Simulation summary

compound	system	method	remark	result
amorphous InGaZnO4	Ba on In's site, mean over sites	HSE06	this method missed its lab check; a learned potential made the glass	vertical charge transition level above the VBM, charge 0 to -1 2.43 eV; vertical CTL (0 → -1) depth from the CBM 0.24 eV
Al25Hf12.5O62.5 glass	Ru substitutional on Al (Ru_Al), average over sites	HSE06	this method missed its lab check; a learned potential made the glass	vertical charge transition level above the VBM, charge +1 to 0 3.86 eV; vertical CTL (+1 → 0) depth from the CBM 1.87 eV; vertical charge transition level above the VBM, charge 0 to +1 1.27 eV; vertical CTL (0 → +1) depth from the CBM 4.46 eV; vertical charge transition level above the VBM, charge 0 to -1 4.76 eV; vertical CTL (0 → -1) depth from the CBM 0.97 eV
O60Y40 glass	W substitutional on Y (W_Y), average over sites	HSE06	this method missed its lab check; a learned potential made the glass	vertical charge transition level above the VBM, charge +1 to +2 2.15 eV; vertical CTL (+1 → +2) depth from the CBM 3.01 eV; vertical charge transition level above the VBM, charge 0 to +1 2.57 eV; vertical CTL (0 → +1) depth from the CBM 2.59 eV; vertical charge transition level above the VBM, charge 0 to -1 5.27 eV; vertical CTL (0 → -1) depth from the CBM -0.06 eV
Hf33.33O66.67 glass	Cl substitutional on O (Cl_O), average over sites	HSE06	this method missed its lab check; a learned potential made the glass; only 3 of 6 sites gave a value	vertical charge transition level above the VBM, charge 0 to +1 3.66 eV; vertical CTL (0 → +1) depth from the CBM 1.97 eV; vertical charge transition level above the VBM, charge -1 to 0 3.71 eV; vertical CTL (-1 → 0) depth from the CBM 1.92 eV
Al18.18O63.64Zr18.18 glass	O self-interstitial (O_i), average over sites	HSE06	this method missed its lab check; a learned potential made the glass; only 2 of 6 sites gave a value	vertical charge transition level above the VBM, charge -1 to 0 -0.09 eV; vertical CTL (-1 → 0) depth from the CBM 5.35 eV
N40O20Si40 glass	Ni at an interstitial site (Ni_i), average over sites	HSE06	this method missed its lab check in oxides; a learned potential made the glass	vertical charge transition level above the VBM, charge +2 to +1 1.79 eV; vertical CTL (+2 → +1) depth from the CBM 2.90 eV; vertical charge transition level above the VBM, charge 0 to +1 0.86 eV; vertical CTL (0 → +1) depth from the CBM 3.84 eV
amorphous MgAl2O4	interstitial H, mean over sites	HSE06	this method missed its lab check; a learned potential made the glass; only 2 of 6 sites gave a value	vertical charge transition level above the VBM, charge -1 to 0 0.53 eV; vertical CTL (-1 → 0) depth from the CBM 4.81 eV